With r²SCAN+rVV10 with HSE06 band edges, we obtain for fcc Al(110) on a rhombohedral CaSnF6(01-12) substrate, coincidence cell 2 (remark: this method failed a lab check: a barrier's change between two metals on one substrate) an electron barrier of 0.924 eV and a hole barrier of 7.05 eV.
Calculations on hexagonal NbN(10-10) on an orthorhombic In4Se3(010) substrate with r²SCAN+rVV10 with HSE06 band edges (remark: this method failed a lab check: a barrier's change between two metals on one substrate) yield an electron barrier of 0.830 eV and a hole barrier of -0.207 eV.
With r²SCAN+rVV10 with HSE06 band edges, we obtain for I4/mcm Fe2B(101) on Fm-3m LiI(100) (remark: this method failed a lab check: a barrier's change between two metals on one substrate) an electron barrier of 2.50 eV and a hole barrier of 2.47 eV.
Calculations on Fm-3m Ag(100) on Pm-3m KHgF3(100) with r²SCAN+rVV10 with HSE06 band edges (remark: this method failed a lab check: a barrier's change between two metals on one substrate) yield an electron barrier of 0.899 eV and a hole barrier of 1.27 eV.